Na5Li4Ta3S12 [I-42m]; DFT (r2SCAN); largest coupling of a longitudinal thickness vibration 4.2 %; largest longitudinal piezoelectric strain coefficient 20.1 pC/N; largest longitudinal piezoelectric stress coefficient 0.32 C/m²; largest transverse coefficient e31,f of a clamped film 0.46 C/m²; largest longitudinal piezoelectric voltage coefficient 288.3 mV m/N; largest harvesting figure e31,f²/ε 3.4 GPa
Zr3SiO8 [I-42m, #121]; DFT (r2SCAN); largest coupling of a longitudinal thickness vibration 11.6 %; largest longitudinal piezoelectric stress coefficient 2.62 C/m²; largest transverse coefficient e31,f of a clamped film 9.97 C/m²; largest harvesting figure e31,f²/ε 161.8 GPa; hydrostatic piezoelectric coefficient 0.0 pC/N; largest coupling of a shear thickness vibration 85.4 %
CsTaB2O6 [Cm, #8]; DFT (r2SCAN); largest coupling of a longitudinal thickness vibration 41.5 %; largest longitudinal piezoelectric stress coefficient 5.57 C/m²; largest transverse coefficient e31,f of a clamped film 4.81 C/m²; largest longitudinal piezoelectric voltage coefficient 197.0 mV m/N; hydrostatic piezoelectric coefficient 32.8 pC/N; largest coupling of a shear thickness vibration 41.7 %